Ca3ScTe4 in Cmmm; r2SCAN+rVV10; electrons per atom (filled shells, Sc 3d): 1.8; band centre from the Fermi level (filled shells, Sc 3d): -2.74 eV; electrons per atom (filled shells, Te 5s): 1.8; band centre from the Fermi level (filled shells, Te 5s): -12.32 eV; electrons per atom (filled shells, Te 5p): 5.2; band centre from the Fermi level (filled shells, Te 5p): -3.91 eV
La₄ScSb₅ in I4/mmm, No. 139; r2SCAN+rVV10; states at Fermi level with spin-orbit coupling: 0.11 per eV per atom
RbKSiSe₃ in C2/m, No. 12; r2SCAN+rVV10; energy above hull: 9 meV/atom; cohesive energy: 3.58 eV/atom; density: 3.42 g/cm³
BaCu₄Ge₂ in Cmmm, No. 65; DFT-r2SCAN; nearest neighbours (Cu–Ge): 2.40 Å; nearest neighbours (Ba–Ge): 3.47 Å
LiZnF₄ in P2₁/c, No. 14; r2SCAN shifted to the HSE06 gap; computed onset above band gap: 0.19 eV; onset of direct absorption at 10 per μm: 1.84 eV; direct absorption at 589 nm: 31 per μm; efficiency of an ideal solar cell 0.5 μm thick by direct absorption: 23.4 %
KY₂MnO₅ in Immm, No. 71; r2SCAN+U; formation energy: -3.0 eV/atom
Ag₂CO₃ in P2₁/m, No. 11; r2SCAN shifted to the HSE06 gap; refractive index at 589 nm (at 26° from a): 1.95; refractive index at 589 nm (along b): 2.11; refractive index at 589 nm (at 30° from c): 2.15
CaZr(PO₄)₂ in C2/m, No. 12; DFT-r2SCAN; mean Bader basin volume (Ca): 12.7 Å³; mean Bader basin volume (Zr): 10.1 Å³; mean Bader basin volume (P): 2.8 Å³; mean Bader basin volume (O): 16.1 Å³
HfSiTe4 in Cmc21, (010) surface, ending in Te over Te and Te, from the bulk band edges; DFT-HSE06; surface ionization energy: 4.8 eV
Ba₂LaTaO₆ in R3̄, No. 148, holes; HSE06 + spin-orbit coupling; Seebeck coefficient at 600 K (doping 1e+18 per cm³): 844 μV/K; Seebeck coefficient at 600 K (doping 1e+19 per cm³): 646 μV/K; Seebeck coefficient at 600 K (doping 1e+20 per cm³): 448 μV/K; Seebeck coefficient at 600 K (doping 1e+21 per cm³): 251 μV/K
Rb₅H₄Cl in Immm, No. 71; r2SCAN+rVV10; field gradient Vzz (Cl): 0.89 ×10²¹ V/m²; field gradient's asymmetry (Cl): 0.78; quadrupole coupling size (Cl): 1.75 MHz; highest NQR line (Cl): 0.960 MHz
Ti₂Ta₂AgCu₅ in P4mm, No. 99; BLYP (remark: doubtful: it includes the strain energy of another functional's geometry); formation energy: 0.1 eV/atom